V-W-Pt compound VWPt6 (space group #187) by vdW-DF → density of states within about 0.2 eV of the Fermi level 0.683 states/eV per atom
KZnPO4 (potassium zinc phosphate) (space group #33) by r²SCAN → quadrupole coupling size (Zn) 8.26 MHz, highest NQR line (Zn) 2.40 MHz, field gradient Vzz (P) -0.181 ×10²¹ V/m², field gradient's asymmetry (P) 0.84
trigonal Cr5S6, (10-10) surface plane, Cr3S4 termination above Cr4S4 by r²SCAN → work function 4.72 eV
W-Ir-Co compound WIr2Co (space group #38) by r²SCAN → formation energy -0.24 eV per atom
TaInF6 (space group Fm-3m) by PBEsol → static dielectric constant 7.9
Y-Mg-Ag-Al compound Y4MgAgAl2 (space group #166) by r²SCAN → elastic constant (C11) 122 GPa, elastic constant (C12) 39.7 GPa, elastic constant (C13) 26.8 GPa, elastic constant (C33) 138 GPa, elastic constant (C44) 33.5 GPa, elastic constant (C14) -13.6 GPa
inverse Heusler RuMn2Si by r²SCAN → largest atomic moment 3.28 μB, magnetisation 0.48 T, size of the spin polarisation at Fermi level 100 %
lead platinum oxide PbPtO3 (space group #63), in the BaPtO3 lattice by r2SCAN0 → calculated band gap 2.17 eV
SiC2N4(100) [Pn-3m]/Ba2ZrO4(001) [I4/mmm] stack by r2SCAN+rVV10 → shortest distance across 1.58 Å
lithium calcium arsenide LiCaAs (space group #129), H_i center by the study of a defect (r2SCAN+rVV10, against HSE06's band edges) → defect's formation energy in mid-gap, under the growth that favours it 0.92 eV
Y2TeO6 (space group #19) by r²SCAN → elastic constant (C11) 245 GPa, elastic constant (C12) 102 GPa, elastic constant (C13) 106 GPa, elastic constant (C22) 230 GPa, elastic constant (C23) 85.7 GPa, elastic constant (C33) 220 GPa
Ba3MgTa2O9 (space group P-3m1) by r²SCAN → strongest Raman line 790 cm-1, strongest Raman line percent of area 46, strongest Raman line efficiency 200 ×10⁻⁹ per cm per sr, total Raman efficiency 450 ×10⁻⁹ per cm per sr, mean electronic permittivity 4.25
BaMo4O8(PO4)2 (space group I-42m) by r2SCAN+U → shear modulus 37 GPa, Young's modulus 93 GPa
ZnSnP2 (zinc tin phosphide) (space group #115) by r²SCAN → elastic constant (C11) 143 GPa, elastic constant (C12) 27.0 GPa, elastic constant (C13) 54.6 GPa, elastic constant (C33) 112 GPa, elastic constant (C44) 56.8 GPa, elastic constant (C66) 29.7 GPa
InSbSe2 (space group #166), Br_Se center, substituted fraction x = 1/14 by rev-vdW-DF2 (remark: doubtful: it includes the strain energy of another functional's geometry) → substitution energy -0.08 eV
lanthanum palladium manganese germanide LaPdMnGe2 (space group #119), 120° spin spiral by AM05 → magnetic moment 0.00 μB per atom
FeNiCu2 (space group I-4m2) by r2SCAN+SOC → magnetic moment 0.96 μB per atom
CuAlTe2 (copper aluminum ditelluride) (space group #122) by strained cells' levels (r2SCAN, without spin-orbit coupling) → electrons' deformation potential 2.5 eV
MgNi3Sn3 (space group R-3) by r²SCAN → plasma frequency 4.40 eV, rms Fermi velocity 6.33 ×10⁵ m/s, resistivity times mean free path 17.0 ×10⁻¹⁶ Ω m², lowest plasma frequency 4.30 eV, highest plasma frequency 4.58 eV, resistivity times mean free path along best axis 14.3 ×10⁻¹⁶ Ω m²
Rh-Ga-Sn compound Rh2GaSn (space group #123) by r²SCAN → electrons per atom (filled shells, Rh 4d) 8.5, band centre from the Fermi level (filled shells, Rh 4d) -2.90 eV, electrons per atom (filled shells, Ga 4s) 1.0, band centre from the Fermi level (filled shells, Ga 4s) -7.84 eV, electrons per atom (filled shells, Ga 4p) 2.0, band centre from the Fermi level (filled shells, Ga 4p) -4.59 eV
RuGa2Al6 (space group P-62m) by PBEsol → elastic constant C33 130.5 GPa, elastic constant C44 48.19 GPa, Poisson's ratio (Hill average) 0.274, longitudinal speed of sound in a polycrystal 5.987 km/s, transverse speed of sound in a polycrystal 3.343 km/s, elastic Debye temperature 441.3 K
potassium nickel chloride K2NiCl5 (space group #107) by r2SCAN+U+rVV10 → mean Bader charge (K) 0.88 e, mean Bader charge (Ni) 1.12 e, mean Bader charge (Cl) -0.57 e
copper magnesium oxide CuMg9O10 (space group #12) by r²SCAN → electrons per atom (filled shells, Cu 3d) 9.3, band centre from the valence band top (filled shells, Cu 3d) -2.70 eV, electrons per atom (filled shells, O 2p) 5.5, band centre from the valence band top (filled shells, O 2p) -3.56 eV
B20 AlPd by r2SCAN with spin–orbit coupling (remark: The undoped crystal's own electrons and holes change the coefficient by 10 μV/K or more up to 10²¹ per cm³ at 300 K, up to 10²¹ at 600 K and up to 10²¹ at 900 K, and the second set's often at heavier doping and lower temperature too. Those values hang on the overlap, and on giving electrons and holes the same relaxation time. HSE06 gives these bands no gap) → undoped Seebeck coefficient (300 K) 13 μV/K, undoped Seebeck coefficient (600 K) 25 μV/K, undoped Seebeck coefficient (900 K) 32 μV/K
Ce3Rb3GeS8 (space group #166) by r2SCAN+rVV10 → site moments (Ce) 0.40 μB
uranium tin bromide USnBr6 (space group #2) by HSE06 → calculated least direct gap 2.67 eV
lithium calcium hafnium fluoride Li2CaHfF8 (space group #82), T = 300 K by r²SCAN → frequency below which heat is carried (50%) 48 cm-1, frequency below which heat is carried (90%) 163 cm-1
FeB-type hafnium monosilicide (space group #62), Va_Si^× center, under silicon-rich conditions by r²SCAN → unrelaxed formation energy 2.81 eV
ordered Hf0.5Zr0.5SnSe4 (space group #119) by HSE06 → volume 27.4 Å³ per atom
Ca-Zn-Ga compound CaZn2Ga (space group #38) by r²SCAN → colour CIELAB (L*) 82, colour CIELAB (a*) 2, colour CIELAB (b*) -1, colour CIELAB (C*) 2
CoPt9Al2 (space group P4/mmm) by r2SCAN with spin–orbit coupling → spin magnetisation 0.23 T
Fe-Ir compound FeIr3 (space group #47) by r²SCAN → states at the Fermi level 0.87 per eV per atom